When MgSO (Imm2) is calculated with MACE-MPA-0 (machine-learned potential), the formation energy is -1.39 eV per atom.
We ran DFT-r2SCAN on FrGaH₄ (P4₂/nmc) and found that its hole mass (in the ab plane) is 2.2 m_e and its hole mass (along c) is 6.8 m_e.